First-principles data

formula	symmetry	system	theory	remark	result	experiment
Ti2ZrTaW4Si4	No. 38	-	PBEsol+DMFT	-	electronic heat capacity coefficient γ 23.02 mJ/(mol K²)	-
Pd5Pt4Zn4	I4/m	-	DFT (r2SCAN)	-	energy above hull 32 meV/atom; cohesive energy 4.19 eV/atom; states at Fermi level 0.54 per eV per atom; unenhanced Sommerfeld coefficient 16.6 mJ/(mol K²); density 13.89 g/cm³; formation energy with spin-orbit coupling -0.397 eV/atom	-
orthorhombic cobalt diselenide (CoSe2)	-	-	DFT (r2SCAN)	-	isochoric heat capacity (50 K) 15.9 J/(mol K); isochoric heat capacity (100 K) 45.0 J/(mol K); isochoric heat capacity (200 K) 65.1 J/(mol K); isochoric heat capacity (298 K) 70.2 J/(mol K); isochoric heat capacity (600 K) 73.5 J/(mol K); isochoric heat capacity (1000 K) 74.4 J/(mol K)	CoSe2 (Pa-3): heat capacity = 75.6 J/(mol K) (298 K, slightly extrapolated from data up to 282 K, read from graph)
Ti3Fe3N	No. 227	double counting: fixed, bands: pbesol, kelvin: 600	PBEsol+DMFT at 600 K with a fixed double counting	-	magnetic ions' share of the states at the poorer edge of the gap by DMFT, taken as 0 if there is no gap or a wide band sets it 0.00 %; electronic heat capacity coefficient by DMFT 31.5 mJ/(mol K²)	-
BaRh2Sn	Pmmn	-	PBEsol+DMFT	-	electronic heat capacity coefficient γ 7.024 mJ/(mol K²)	-
SmMgPt	No. 189	-	DFT (r2SCAN)	4f levels left out	energy above hull 0.0 meV/atom; states at Fermi level 0.81 per eV per atom; unenhanced Sommerfeld coefficient 5.76 mJ/(mol K²); density 9.32 g/cm³; formation energy with spin-orbit coupling -0.978 eV/atom	-
HfMoSi	No. 46	-	PBEsol+DMFT	-	electronic heat capacity coefficient γ 3.438 mJ/(mol K²)	-
Y2CO	No. 15	-	DFT (r2SCAN)	-	energy above hull 0.0 meV/atom; cohesive energy 6.63 eV/atom; states at Fermi level 0.04 per eV per atom; unenhanced Sommerfeld coefficient 0.40 mJ/(mol K²); density 5.59 g/cm³	-